At the DFT (PBE) level, kotulskite (PdTe) [P63/mmc] shows a formation energy per atom of -0.31 eV per atom. In experiments on it, the formation enthalpy is -0.2 eV/atom (298 K).

According to DFT (PBEsol), Ru4AlSi3 [Im-3m] has a formation energy per atom of -0.74 eV per atom.

According to DFT (r2SCAN), Nb2CoB4 [C2/m] has a formation energy per atom of -0.71 eV per atom.

According to DFT (r2SCAN), ordered W0.25Mo0.75 [P2/m] has a formation energy per atom of 0.00 eV per atom.

According to DFT (r2SCAN), LiZrS2 [R-3m] has a formation energy per atom of -1.76 eV per atom.

According to DFT (r2SCAN), Hf5Sn2Te3Se9 [Pm] has a formation energy per atom of -1.19 eV per atom.

At the r2SCAN+rVV10 level, GdSbO2Br2 [P4mm] shows a formation energy per atom of -2.17 eV per atom.

According to DFT (r2SCAN), BaAg7O8 [Pm-3] has a formation energy per atom of -0.49 eV per atom.

According to r2SCAN+U, Li4Fe3F12 [P312] has a formation energy per atom of -2.85 eV per atom.

According to HSE06+D3, Li2PtCl6 [R-3] has a formation energy per atom of -1.28 eV per atom.

At the r2SCAN+rVV10 level, InGa2AsP2 [Cm] shows a formation energy per atom of -0.43 eV per atom.

At the MACE-MPA-0 (machine-learned potential) level, CaMg2 [P6/mmm] shows a formation energy per atom of -0.04 eV per atom. Measurements on CaMg2 (P63/mmc) find a formation enthalpy of -39.3 kJ/mol.